Computed values

Mn2(SO4)3 in R-3, #148, 600 K by r2SCAN+U -> third-order anharmonic force in classically sampled thermal configurations as a percent of the harmonic force 20
Au2CuSbSe4 in I-42m, #121, pressurized to 1 GPa by DFT (r2SCAN) -> a 5.785 Å, c-axis length 11.99 Å, density ρ 7.407 g/cc, average nearest-neighbor distance 2.463 Å, d_min(Cu–first shell) 2.387 Å, longest center-to-vertex distance in the Cu coordination polyhedron 2.387 Å
CeGa2 in P6/mmm, (11-22) surface by DFT (r2SCAN) -> electron work function 3.57 eV
MgHg3O4 in Pmmm by MACE-MPA-0 (machine-learned potential) (remark: doubtful: it relaxed to a cell whose proportions differ from the given one's by over 8%) -> lowest ω_opt(Γ) (< 0 if imaginary) -112.5 cm^-1
LaZn5 in P6/mmm by DFT (r2SCAN) -> rms vibrational amplitude of lanthanum in the c direction at 298 K 0.086 Å, r.m.s. amplitude of thermal vibration of La transverse to the c-axis at T = 298 K 0.091 Å, rms vibrational amplitude of zinc in the c direction at 298 K 0.089 Å, r.m.s. amplitude of thermal vibration of Zn transverse to the c-axis at T = 298 K 0.107 Å
kiddcreekite (Cu6SnWS8), Mg replacing Cu, growth conditions giving the lowest defect formation energy by r2SCAN with HSE06 band edges (remark: further charges may be stable) -> formation energy E_f of the defect with charge +1 for a Fermi level at the top of the valence band 0.21 eV, formation energy E_f of the defect with charge 0 for a Fermi level at the top of the valence band 1.28 eV
KMoO3(IO3) in P21/c, #14 by DFT (r2SCAN) -> conduction-band density-of-states effective mass 11 m_e, effective density of states in the conduction band at 300 K 8.6e+20 per cm³, ΔE to next CB 0.00 eV, effective mass of a hole (m*h) 6.9 m_e, DOS effective mass m*_DOS (holes) 5.3 m_e, valence band effective density of states Nv at 300 K 3e+20 per cm³
Tl2Cu2ThTe4 in C2/m, #12 by r2SCAN+rVV10 -> calculated minimum vertical band gap in the presence of SOC 0.62 eV
BaSrGa in C2/m, #12 by DFT (r2SCAN) -> Ba 5p orbital occupancy per atom 6.0, centroid of the occupied Ba 5p PDOS (EF = 0) -14.34 eV, Ga 4s orbital occupancy per atom 1.7, centroid of the occupied Ga 4s PDOS (EF = 0) -5.66 eV, Ga 4p orbital occupancy per atom 3.0, centroid of the occupied Ga 4p PDOS (EF = 0) -1.07 eV
Rb2NiBr4Cl2 in I4/mmm, #139, neutral Ni self-interstitial, periodic cell with 36 atoms by SOGGA (remark: doubtful: the moment doesn't fit the electron count, so bands are partly filled on this k-mesh) -> net spin magnetic moment per cell 0.711 μ_B, highest spin magnetic moment among all atomic sites 0.626 μ_B
TlAlTe2 in I4/mcm, #140 by DFT (r2SCAN) -> lowest energy change on exchanging the positions of two dissimilar atoms 2.76 eV
Sr3Pt8Bi in R3m by DFT (r2SCAN) -> average Sr Bader charge 1.39 e, average Pt Bader charge -0.59 e, average Bi Bader charge 0.57 e
Sc4GeC2Bi in P-6m2 by DFT (r2SCAN) -> average Sc Bader charge 1.66 e, average Ge Bader charge -1.25 e, average C Bader charge -2.24 e, average Bi Bader charge -0.90 e
MnInAlTe4 in I-4, #82 by r2SCAN+rVV10 -> Pugh ratio (K/G) 1.99, longitudinal sound velocity vL 3.15 km s⁻¹, shear-wave speed cs 1.73 km s⁻¹, vm 1.92 km s⁻¹, TD 178 K, amorphous limit of the lattice thermal conductivity 0.36 W m⁻¹ K⁻¹
Sc2NiAu in P4/mmm, #123 by DFT (r2SCAN) -> Sc 3d orbital occupancy per atom 1.9, centroid of the occupied Sc 3d PDOS (EF = 0) -2.23 eV, Ni 3d orbital occupancy per atom 8.9, centroid of the occupied Ni 3d PDOS (EF = 0) -2.04 eV, Au 5d orbital occupancy per atom 9.6, centroid of the occupied Au 5d PDOS (EF = 0) -5.31 eV
LiNbO3-type ZnTiO3 in R3c, interstitial Zn by r2SCAN with HSE06 band edges (remark: further charges may be stable) -> FWHM at 300 K of the luminescence from hole capture by a centre of charge +1 0.58 eV